{"formula": "Ag₂Au₃Ga₂", "sg": "C2/m, monoclinic", "xc": "r²SCAN", "permittivity at 633 nm (ε1)": -20, "permittivity at 633 nm (ε2)": 21}